DFT results

| compound | symmetry | case | functional | E(0/1+) - E$_{VBM}$ [eV] | E$_{CBM}$ - E(0/1+) [eV] | E(1-/0) - E$_{VBM}$ [eV] | E$_{CBM}$ - E(1-/0) [eV] |
|---|---|---|---|---|---|---|---|
| BaWTeO5F2 | P21/c | interstitial H | r²SCAN with HSE06 band edges | 3.57 | 0.96 | 3.82 | 0.71 |